First-principles data

formula & symmetry & system & theory & remark & formation energy [eV] \\
\hline
Ru2YO6 & P-31m & neutral oxygen-site vacancy, O-rich & r2SCAN & - & 3.49 \\
ordered HfSe1.4Te0.6 & P3m1 & neutral tellurium-site vacancy (site 1 of 3), 45-site supercell, all Δμ = 0 relative to the elemental phases & r2SCAN+D3(BJ) & - & 3.12 \\
GaCu2Hf2 & P4/mbm & neutral copper interstitial, 30-site supercell, all Δμ = 0 relative to the elemental phases & optB86b-vdW & doubtful: it includes the strain energy of another functional's geometry & 0.60 \\
CdK4Cl6 & R-3c & neutral cadmium on the potassium site (8-fold site), 44-site supercell, all Δμ = 0 relative to the elemental phases & PBEsol & - & 3.74 \\
In2Ag & Fm-3m & neutral indium on the silver site, supercell size: 24 atoms, chemical potential limit: In-rich & MS-PBEl & doubtful: it includes the strain energy of another functional's geometry & 0.20 \\
In3AlAsSb3 & P3m1 & neutral In-on-Sb antisite (site 3 of 3), 32-atom cell, from the pure elements & r2SCAN & - & 1.48 \\
ZnCdBeTe3 & P3m1 & neutral tellurium on the cadmium site, 24-site supercell, all Δμ = 0 relative to the elemental phases & r2SCAN & - & 2.64 \\
Al4Mg2Si5O18 & Cccm & neutral silicon-site vacancy, 4a site (0, 0, 0.25), Si-rich conditions & r2SCAN & - & 14.51 \\